Calculated properties

ZrRhAlO5 (#7) by r²SCAN -> total magnetic moment per atom 0.00 μB/atom